With r²SCAN, we obtain for the Ru2Si–Si(111) interface, with Pt segregated at the interface an areal energy density of the interface of -0.19 J m-2.
Calculations on the Li–c-BN(110) interface with r²SCAN yield an areal energy density of the interface of 2.55 J m-2.
With r²SCAN, we obtain for the VPt–AlN(10-10) interface an areal energy density of the interface of 2.33 J m-2.
With r²SCAN, we obtain for the LaPt2–Ge(110) interface an areal energy density of the interface of 0.43 J m-2.
Calculations on the Ca–ZnTe(110) interface with r²SCAN yield an areal energy density of the interface of -3.65 J m-2.
Calculations on the ScNi2Ga–SiGe(110) interface with r²SCAN yield an areal energy density of the interface of 0.14 J m-2.
With r²SCAN, we obtain for ZrNi on InAlAs2(001) an areal energy density of the interface of -0.02 J m-2.
With r²SCAN, we obtain for the TaB–O-terminated diamond(001) interface an areal energy density of the interface of -3.10 J m-2.
Calculations on the Cr–4H-SiC(0001) interface with r²SCAN yield an areal energy density of the interface of 2.35 J m-2.
Calculations on GdSi on Si(110), with segregated Cl with r²SCAN yield an areal energy density of the interface of 0.47 J m-2.
With r²SCAN, we obtain for the RhBi–Ge(001) interface an areal energy density of the interface of 0.26 J m-2.
Calculations on AuSn on InP(110) with r²SCAN yield an areal energy density of the interface of 0.44 J m-2.
Calculations on the ZrRh3–Ge(110) interface with r²SCAN yield an areal energy density of the interface of -0.09 J m-2.
Calculations on the PtSn4–GaAs(001) interface with r²SCAN yield an areal energy density of the interface of 0.65 J m-2.
Calculations on the YSi–diamond(110) interface with r²SCAN yield an areal energy density of the interface of 3.61 J m-2.
With r²SCAN, we obtain for the HfGa3–diamond(001) interface an areal energy density of the interface of 3.50 J m-2.
With r²SCAN, we obtain for Re3B on 4H-SiC(000-1) an areal energy density of the interface of 2.62 J m-2.
Calculations on the MoSi2–Si(110) interface, with Li segregated at the interface with r²SCAN yield an areal energy density of the interface of 1.49 J m-2.
Calculations on Ca2N on 4H-SiC(000-1) with r²SCAN yield an areal energy density of the interface of 0.85 J m-2.
Calculations on the CuZn–GaN(0001) interface with r²SCAN yield an areal energy density of the interface of 1.28 J m-2.
Calculations on ScSi on Si(001), with segregated Y with r²SCAN yield an areal energy density of the interface of 0.59 J m-2.
Calculations on the Zr5Si3–4H-SiC(0001) interface with r²SCAN yield an areal energy density of the interface of 1.73 J m-2.
With r²SCAN, we obtain for the HfRh–GaN(0001) interface an areal energy density of the interface of 0.94 J m-2.
With r²SCAN, we obtain for the C49-TiSi2–Si(001) interface, with Pt segregated at the interface an areal energy density of the interface of 1.10 J m-2.